- intermetallic La3Ru2Au (P4/mmm): r²SCAN field gradient's asymmetry (Ru) 0.00
- Li2ZrP2 (lithium zirconium phosphide) (P-3m1): r²SCAN field gradient's asymmetry (P) 0.00
- Na3(SeO4)F (P-43m): r²SCAN field gradient's asymmetry (O) 0.00, quadrupole coupling size (O) 10.2 MHz, highest NQR line (O) 3.06 MHz, field gradient Vzz (F) 0.00 ×10²¹ V/m²